DFT results

With r2SCAN+SOC, we obtain for HfNb5N6 (P-6m2) a cell volume (Z = 1) of 129.5 Å³.